{"compound": "MoCrCo", "space_group": "Imma", "method": "r2SCAN", "wavelength (dip in reflectance) [nm]": 470, "reflectance (dip in reflectance) [%]": 60}
{"compound": "LaPdAs", "space_group": "P63/mmc", "method": "r2SCAN", "wavelength (dip in reflectance) [nm]": 460, "reflectance (dip in reflectance) [%]": 38}
{"compound": "TiNbAuZn", "space_group": "Pmmm", "method": "r2SCAN", "wavelength (dip in reflectance) [nm]": 480, "reflectance (dip in reflectance) [%]": 47}
{"compound": "Y3Pt8Ag", "space_group": "R3m", "method": "r2SCAN", "wavelength (dip in reflectance) [nm]": 700, "reflectance (dip in reflectance) [%]": 51}
{"compound": "SrAuIn3", "space_group": "I4mm", "method": "r2SCAN", "wavelength (dip in reflectance) [nm]": 520, "reflectance (dip in reflectance) [%]": 55}
{"compound": "LaYPd4Ge2", "space_group": "P-6m2", "method": "r2SCAN", "wavelength (dip in reflectance) [nm]": 530, "reflectance (dip in reflectance) [%]": 29}
{"compound": "Ca3YGa4", "space_group": "P4/mmm", "method": "r2SCAN", "wavelength (dip in reflectance) [nm]": 670, "reflectance (dip in reflectance) [%]": 56}
{"compound": "BaMgIn2", "space_group": "R-3m", "method": "r2SCAN", "wavelength (dip in reflectance) [nm]": 560, "reflectance (dip in reflectance) [%]": 48}
{"compound": "MgNbNi4", "space_group": "F-43m", "method": "r2SCAN", "wavelength (dip in reflectance) [nm]": 630, "reflectance (dip in reflectance) [%]": 53}
{"compound": "ScMgIr4Ga2", "space_group": "P4/mmm", "method": "r2SCAN", "wavelength (dip in reflectance) [nm]": 400, "reflectance (dip in reflectance) [%]": 38}
{"compound": "LaYPdAg", "space_group": "F-43m", "method": "r2SCAN", "wavelength (dip in reflectance) [nm]": 460, "reflectance (dip in reflectance) [%]": 36}
{"compound": "V6IrGa", "space_group": "Amm2", "method": "r2SCAN", "wavelength (dip in reflectance) [nm]": 480, "reflectance (dip in reflectance) [%]": 54}
{"compound": "Ba5Ga5Sn", "space_group": "P-6m2", "method": "r2SCAN", "wavelength (dip in reflectance) [nm]": 470, "reflectance (dip in reflectance) [%]": 46}
{"compound": "BaMg4Zn2", "space_group": "Cmmm", "method": "r2SCAN", "wavelength (dip in reflectance) [nm]": 530, "reflectance (dip in reflectance) [%]": 66}
{"compound": "Sc3Ni2Ga", "space_group": "P4/mmm", "method": "r2SCAN", "wavelength (dip in reflectance) [nm]": 500, "reflectance (dip in reflectance) [%]": 41}
{"compound": "Sr5In4Sn", "space_group": "P4/mmm", "method": "r2SCAN", "wavelength (dip in reflectance) [nm]": 540, "reflectance (dip in reflectance) [%]": 51}
{"compound": "HfTi2SnC", "space_group": "P4/mmm", "method": "r2SCAN", "wavelength (dip in reflectance) [nm]": 460, "reflectance (dip in reflectance) [%]": 42}
{"compound": "Zr4Ru2In5", "space_group": "P2/m", "method": "r2SCAN", "wavelength (dip in reflectance) [nm]": 420, "reflectance (dip in reflectance) [%]": 49}
{"compound": "ZrTiPdCu", "space_group": "P4mm", "method": "r2SCAN", "wavelength (dip in reflectance) [nm]": 670, "reflectance (dip in reflectance) [%]": 55}
{"compound": "La3Pd4Sn4", "space_group": "Immm", "method": "r2SCAN", "wavelength (dip in reflectance) [nm]": 410, "reflectance (dip in reflectance) [%]": 43}
{"compound": "Y3NiIn5", "space_group": "P-62m", "method": "r2SCAN", "wavelength (dip in reflectance) [nm]": 490, "reflectance (dip in reflectance) [%]": 46}
{"compound": "Ca5LaZn6", "space_group": "Cmmm", "method": "r2SCAN", "wavelength (dip in reflectance) [nm]": 690, "reflectance (dip in reflectance) [%]": 57}
{"compound": "La2Rh6B", "space_group": "Fm-3m", "method": "r2SCAN", "wavelength (dip in reflectance) [nm]": 430, "reflectance (dip in reflectance) [%]": 33}
{"compound": "LaOs2Si2", "space_group": "I4/mmm", "method": "r2SCAN", "wavelength (dip in reflectance) [nm]": 630, "reflectance (dip in reflectance) [%]": 35}